1. CuMg₂F₆ (space group Cmce, #64): r²SCAN+U net moment 1.00 μB/formula unit
2. Ni₄Pd₄Pt (space group I4/mmm, #139): r2SCAN net moment 5.11 μB/formula unit